Computed values

Cd₄TeSe₃ in P-43m
functional: r2SCAN+rVV10
remark: without LO-TO splitting
highest optical phonon frequency at Γ: 179 cm-1

CsCdUI6 in P312
functional: r2SCAN+U shifted to the HSE06 gap
long-wavelength index of refraction: 1.90
ε_inf: 3.60
refractive index at a wavelength of 589 nm: 2.05
birefringence Δn at long wavelengths: 0.047
birefringence Δn at 589 nm: 0.157
energy at which direct absorption first reaches 1 per micrometre: 2.23 eV

InTe, neutral Te vacancy in a sheet, 36-atom cell
functional: HISS
remark: doubtful
electron affinity (EA): 4.6 eV

CaRhCu₄ in F-43m
functional: vdW-DF2
remark: doubtful: it includes the strain energy of another functional's geometry
formation enthalpy: -0.2 eV/atom

Cs₂AgF₅ in P4/mmm
functional: HSE12s
calculated band-gap energy: 2.3 eV

MgHgSi₂As₄ in I-4, n-type conduction
functional: r2SCAN+SOC
S (600 K, doping 1e+18 cm⁻³): -375 uV/K
S (600 K, doping 1e+19 cm⁻³): -213 uV/K
S (600 K, doping 1e+20 cm⁻³): -104 uV/K

CaAc2VO6 in P21/c
functional: r2SCAN+U
formation enthalpy: -3.4 eV/atom

CaZnF₄ in I4₁/amd
functional: HSE06
calculated E_g^dir: 7.33 eV
calculated E_g (with SOC): 7.31 eV

Ba₃Zn₂Sn₃ in Cmcm, Mössbauer signal from 119Sn nuclei
functional: r2SCAN
⟨δ⟩ relative to CaSnO₃ or SnO₂: 2.01 mm/s

B1 yttrium antimonide
functional: r2SCAN+SOC
remark: The undoped crystal's own electrons and holes change the coefficient by 10 μV/K or more up to 10²¹ per cm³ at 300 K, up to 10²¹ at 600 K and up to 10²¹ at 900 K, and the second set's often at heavier doping and lower temperature too. Those values, of which some even have their sign reversed, hang on the overlap, and on giving electrons and holes the same relaxation time. r2SCAN can close a real gap. HSE06 gives these bands no gap
intrinsic S at 300 K: -8 uV/K
intrinsic S at 600 K: -16 uV/K
intrinsic S at 900 K: -21 uV/K

MnNi4Zn in C2/m
functional: r2SCAN+SOC
spin magnetisation: 0.93 T

Ni₂Fe₂O₃(SeO₃)₂ in P321
functional: r2SCAN+U+rVV10
calculated band-gap energy: 2.6 eV

P42/mnm ZnF2(110) on Pmc21 AlGaN2(010) [wurtzite (10-10)]
functional: r2SCAN+rVV10 with HSE06 band edges
E_v(ZnF₂) - E_v(AlGaN₂): -1.94 eV
E_c(ZnF₂) - E_c(AlGaN₂): -0.179 eV

zirconium pentatelluride (ZrTe₅) in Cmcm, (010) facet
functional: rev-vdW-DF2
work function: 4.6 eV

Ti₈Si₂Sb in C2/m
functional: r2SCAN
calculated E_g (with SOC): 0.00 eV

sodium tetraamidogallate (NaGa(NH₂)₄) in P2₁/c
functional: r2SCAN+rVV10
pressure coefficient of the band gap dE_g/dP: 128 meV/GPa
calculated ∂E_g/∂(ln V): -1.51 eV
calculated rate of change of the minimum vertical gap with the natural logarithm of volume: -1.47 eV
K: 11.8 GPa